Computed values

formula & symmetry & case & method & result \\
\hline
Sr2GaSbO6 & Fm-3m & electrons & HSE06 + spin-orbit coupling & thermopower S with 1e+18 carriers/cm³ at 900 K -452 μV/K; thermopower S with 1e+19 carriers/cm³ at 900 K -258 μV/K; thermopower S with 1e+20 carriers/cm³ at 900 K -97 μV/K \\
AgTa3S6 & P6_3/mcm & - & DFT (r2SCAN) & unscreened intraband plasma energy 2.71 eV; smallest principal Drude plasma energy ħω_p 0.84 eV; energy of the lowest plasmon mode 1.07 eV; width of the transparent region above the plasmon frequency 0.88 eV; percentage of solar radiation absorbed by an opaque slab 70 %; VLT (10 nm film) 65 % \\
C16H14BaO8 & C2/c & - & r²SCAN+rVV10 & O 2p orbital occupancy per atom 4.8; band center ε_2p − E_VBM of occupied O states -2.91 eV \\
ordered ZnTe0.5Se0.5 & I-42d & - & r²SCAN+rVV10 and r²SCAN & stiffness coefficient c11 82.3 GPa; stiffness coefficient c12 48.0 GPa; stiffness coefficient c13 48.4 GPa; stiffness coefficient c33 82.4 GPa; stiffness coefficient c44 37.8 GPa; stiffness coefficient c66 37.1 GPa \\
MgHg3S2Se2 & Fmm2 & - & DFT-PBEsol & min. optical phonon freq. at Γ (imag. as negative) 24.30 1/cm; orientation-averaged phonon thermal conductivity at 300 K 0.799 W/m·K; isotropic average of the lattice thermal conductivity tensor at 300 K in the absence of isotopic disorder 0.802 W/m·K \\
Cs3Tl3SrBr8 & R-3m & - & r²SCAN+rVV10 & Vzz at the Sr nucleus 0.59 ×10²¹ V/m²; Sr quadrupolar asymmetry parameter ηQ 0.00; size of the Sr NMR quadrupolar coupling CQ 4.35 MHz; highest zero-field quadrupole resonance frequency of the Sr nuclei 0.725 MHz \\
NiIrSi2 & Pmm2 & - & DFT (r2SCAN) & average Bader volume of Ni 11.7 Å^3; average Bader volume of Ir 18.9 Å^3; average Bader volume of Si 9.6 Å^3 \\
ordered PbSi0.25Ge0.75 & R3m & - & DFT (LDA) & atomic volume 28.1 A^3/atom \\
MgRuZn6 & C2/m & - & DFT (r2SCAN) & size of the Ru NMR quadrupolar coupling CQ 35.2 MHz; highest zero-field quadrupole resonance frequency of the Ru nuclei 10.4 MHz \\
RaCr2O6 & C2/m & - & r²SCAN+U & bulk modulus K 47 GPa \\
Fd-3m ZnRh2O4(110) on P-4m2 InGaAs2(100) [zincblende (110)] & - & - & r²SCAN+rVV10 & ideal work of separation (W_sep) 2.41 J/m²; shortest film–substrate distance 1.83 Å; interface dipole 0.48 eV \\
GaCrS3 & Pnma & - & DFT (r2SCAN) & magnetic moment 0.00 Bohr magnetons per atom \\
LaMnAl4 & Cmcm & - & DFT (r2SCAN) & DOS(EF) 0.48 per eV per atom \\
ZrO2 & P42/nmc & Pd on Zr's site & r²SCAN with HSE06 band edges & unpaired-spin count for q = -4 0.00 \\
RbCd(NO3)Cl2 & P6_3/mmc & - & r²SCAN+rVV10 & calculated energy band gap 3.95 eV \\
Ti2MoGe & P4/mmm & - & DFT (r2SCAN) & atomic volume 15.4 A^3/atom \\